DFT results

At the r²SCAN level, Sr₇Pd₂Ag₂ [Imm2] shows an interband ε2 (3 eV) of 4.9 and an interband ε2 (5 eV) of 2.3. At the r²SCAN level, Zr₃CoGa [C2/m] shows a states at the Fermi level per eV per atom of its element (Zr 4d) of 1.09, a states at the Fermi level per eV per atom of its element (Co 3d) of 0.59, a states at the Fermi level per eV per atom of its element (Ga 4s) of 0.036 and a states at the Fermi level per eV per atom of its element (Ga 4p) of 0.24. At the GW (G0W0 from r²SCAN) level, Li₈TiSnO₈ [Amm2] shows a computed band gap of 6.09 eV. According to HSE06 with spin–orbit coupling, holes in the valence band of Ag₂CdGeO₄ [I4̄] has a Seebeck coefficient at 900 K (doping 1e+18 per cm³) of 237 μV/K, a Seebeck coefficient at 900 K (doping 1e+19 per cm³) of 475 μV/K, a Seebeck coefficient at 900 K (doping 1e+20 per cm³) of 288 μV/K and a Seebeck coefficient at 900 K (doping 1e+21 per cm³) of 120 μV/K. At the r²SCAN level, LiCuPaS₃ [P2₁/m] shows a volume of 19.0 Å³ per atom. At the PET-OMat-S+D3(BJ) (machine-learned potential) level, AgHg₂InTe₄ [I4̄2m] (remark: without LO-TO splitting) shows a top optical phonon of 162 cm⁻¹. At the r²SCAN level, YB12 on SiGe(110) shows an interface energy of 1.33 J/m². At the r²SCAN with HSE06 band edges level, a lithium-on-magnesium substitution (LiMg) in 1:2 ordered perovskite Ba₃MgNb₂O₉ (in the growth that favours it most) shows a formation energy with Fermi level at valence band top (charge +2) of -0.32 eV and a formation energy with Fermi level at valence band top (charge -1) of 1.92 eV. At the r²SCAN level, NdZnAsO [P4/nmm] shows a bulk modulus of 79 GPa. According to r²SCAN+rVV10, C₁₇H₂₂N₂O₂ [P1] has an energy above hull of 105 meV/atom, a cohesive energy of 4.80 eV/atom and a density of 1.34 g/cm³. At the r²SCAN level, Pd₆Pt₂Bi [C2/m] shows a field gradient Vzz (Bi) of -8.73 ×10²¹ V/m², a field gradient's asymmetry (Bi) of 0.41, a quadrupole coupling size (Bi) of 89.0 MHz and a highest NQR line (Bi) of 14.6 MHz. At the r²SCAN+U level, CoTi2O5 [Cmcm] shows a bulk modulus of 188 GPa. At the sX-LDA level, SrLaZnIn [F4̄3m] shows a computed band gap of 0.00 eV. According to r²SCAN, Na₃Fe₂Se₄ [Pnma] has an electron mass (along a) of 7.2 m_e, an electron mass (along c) of 8.2 m_e and an electron mass (along b) of 9.1 m_e. At the HSE06 level, Ca₆AsP₂Cl₃ [C2/m] shows a computed least direct gap of 2.41 eV and a computed band gap with spin-orbit coupling of 2.12 eV. According to r²SCAN, Hf8C5N3 [R-3m] (remark: without LO-TO splitting) has a top optical phonon of 692 cm⁻¹.